DFT results

LiCuPu2O2Se2 [P-4m2, No. 115] by r²SCAN → other spins edge below the valence band top 1.01 eV, other spins edge above the conduction band bottom 1.09 eV
LiPuO2(AsO4) [P-1] by r²SCAN → other spins edge below the valence band top 0.49 eV, other spins edge above the conduction band bottom 0.33 eV
MgCr2F12 [P-1] by r²SCAN+U+rVV10 → other spins edge below the valence band top 1.43 eV, other spins edge above the conduction band bottom 0.89 eV
barium iron plutonium oxide Ba4FePu3O12 [P-1, No. 2] by r²SCAN+U → other spins edge below the valence band top 0.13 eV, other spins edge above the conduction band bottom 0.55 eV
thallium lanthanum copper fluoride Tl2LaCu3F12 [P-1, No. 2] by r²SCAN+U → other spins edge below the valence band top 0.11 eV, other spins edge above the conduction band bottom 1.77 eV
CH4O7P2Pu [P-1, No. 2] by r²SCAN+rVV10 → other spins edge below the valence band top 0.73 eV, other spins edge above the conduction band bottom 0.92 eV
EuCl2F [C2/c, No. 15] by r²SCAN → other spins edge below the valence band top 0.15 eV, other spins edge above the conduction band bottom 4.09 eV
Na2VOF4 [C2/c, No. 15] by r²SCAN+U → other spins edge below the valence band top 2.53 eV, other spins edge above the conduction band bottom 0.78 eV
C14H12CuN6NiO2 [C2/c, No. 15] by r²SCAN+rVV10 → other spins edge below the valence band top 0.00 eV, other spins edge above the conduction band bottom 0.64 eV
americium tungsten oxide Am6WO12 [R-3, No. 148] by r²SCAN → other spins edge below the valence band top 3.01 eV, other spins edge above the conduction band bottom 1.00 eV
FeCrF5 [P-1] by r²SCAN+U → other spins edge below the valence band top 1.17 eV, other spins edge above the conduction band bottom 0.06 eV
yttrium uranium plutonium oxide Y2UPuO8 [Pmmm, No. 47] by r²SCAN+U → other spins edge below the valence band top 0.45 eV, other spins edge above the conduction band bottom 0.04 eV